First-principles data

## Zn2LiK3H8 in P-3m1, trigonal
r²SCAN results
m*_DOS (electrons): 0.92 m_0
conduction-band effective DOS at 300 K: 2.2e+19 per cm³
energy difference between the first and second conduction bands: 0.93 eV
mh*: 1.5 m_0
m*_DOS,h: 4.0 m_0
effective density of states at the valence band edge at 300 K: 2e+20 per cm³

## LuGa3 in Pm-3m
r²SCAN results
density ρ: 8.84 g/cm³
energy relative to the most stable decomposition products: -25 meV/atom
cohesive energy of the solid: 3.71 eV/atom
DOS at the Fermi level: 0.41 per eV per atom

## Mg5CuO6 in C2/m, monoclinic
r²SCAN+U+rVV10 results
bulk modulus B0: 171 GPa

## CrCuSrTe3 in Cmcm, orthorhombic
r²SCAN+rVV10 results
bulk modulus B0: 48 GPa

## chalcopyrite copper aluminum diselenide, substitutional fluorine impurity at the selenium site, in the growth that favours it most
r²SCAN with HSE06 band edges results
formation energy at the VBM for charge state +1: 1.07 eV
formation energy at the VBM for charge state -1: 4.33 eV

## Al10WMo in P312, trigonal, 1 + 1 superlattice
r²SCAN results
DOS within ~0.4 eV of EF: 0.177 states/eV per atom

## Y8PTe3Se3 in R-3m
r²SCAN+rVV10 results
C_abs/V of a small sphere in water (400–700 nm): 30 μm²/μm³
C_abs/V of a small sphere in water (700–1350 nm): 9.2 μm²/μm³

## trigonal GeO2 (10-11) on trigonal SiO2 (01-11)
r²SCAN+rVV10 results
shortest distance across the interface: 1.62 Å

## t-ZrO2 (100) on orthorhombic Sc2S3 (001)
r²SCAN+rVV10 results
work of separation per unit area: 1.53 J m⁻²
shortest distance across the interface: 1.94 Å
interface dipole potential step ΔV: -0.95 eV

## amorphous Si26.3B8.7Ca2.6O50.5N11.9
r²SCAN+rVV10 results
remark: a learned potential made the glass; the cells have voids
harmonic heat capacity at 100 K: 0.258 J g⁻¹ K⁻¹
harmonic heat capacity at 150 K: 0.408 J g⁻¹ K⁻¹
harmonic heat capacity at 200 K: 0.539 J g⁻¹ K⁻¹
harmonic heat capacity at 250 K: 0.651 J g⁻¹ K⁻¹
harmonic heat capacity at 300 K: 0.747 J g⁻¹ K⁻¹
harmonic heat capacity at 400 K: 0.895 J g⁻¹ K⁻¹

## TaRh2Ge in Cmcm, orthorhombic
r²SCAN results
average volume of rhodium atoms by Bader partitioning: 16.8 Å3
average volume of tantalum atoms by Bader partitioning: 13.5 Å3
average volume of germanium atoms by Bader partitioning: 13.6 Å3

## Ga3AuPd4Ba2 in P-4m2, tetragonal
r²SCAN results
reflectance at a wavelength of 450 nm: 46 %
reflectance at a wavelength of 550 nm: 54 %
reflectance at a wavelength of 633 nm: 59 %
reflectance at a wavelength of 650 nm: 58 %

## amorphous La17.4Si11.3Al9.1O62.3
r²SCAN results
remark: a learned potential made the glass
theoretical bandgap energy with band tails included: 4.415 eV

## Zn2Be3SeTe4 in R3m, rhombohedral
HISS+SOC results
theoretical band-gap energy: 2.2 eV

## ScYSeS in Cm, monoclinic
HSE results
DOS within ~0.4 eV of EF: 0.203 states/eV per atom
ΔH_mix relative to Sc2SeS (R3m) and Y2SeS (R3m): 19.14 meV/atom

## Cr5MgTe8 in F-43m, cubic
HSEsol results
largest atomic spin magnetic moment: 3.886 μ_B